| Compound | Symmetry | Method | L* | CIELAB red–green component | Plasma energy (minimum over polarisation directions) [eV] | Plasmonic quality factor −ε1/ε2 at 633 nm | Reflectance (633 nm) [%] | Polarization-dependent reflectance difference (633 nm) [points] |
|---|---|---|---|---|---|---|---|---|
| Sc2PtAu | P4/mmm, no. 123 | r2SCAN | 71 | 11 | 6.35 | 0.92 | 59 | 1 |